SCAN run on VTi2NbO8 (vanadium titanium niobium oxide) (Cmm2) finished: density of states within about 0.4 eV of the Fermi energy = 0.258 states/eV per atom, DOS spin polarization near EF = 92.93 %, largest local spin magnetic moment μ_spin = 1.700 μ_B
BLYP run on MnAl (Pm-3m), Ni substituting for Mn, 1 in 16 finished: density of states within about 0.4 eV of the Fermi energy = 1.073 states/eV per atom, DOS spin polarization near EF = -46.12 %, total magnetic moment per cell = 31.38 μ_B, largest local spin magnetic moment μ_spin = 2.377 μ_B
r²SCAN+D3(BJ)-ATM run on Sc2ZnIn intermetallic (P4/mmm) finished: density of states within about 0.4 eV of the Fermi energy = 0.613 states/eV per atom
r²SCAN run on Nb3B2 (niobium boride) (P4/mbm), B-site Se (Se(B)), 1-in-12 replacement finished: density of states within about 0.4 eV of the Fermi energy = 0.292 states/eV per atom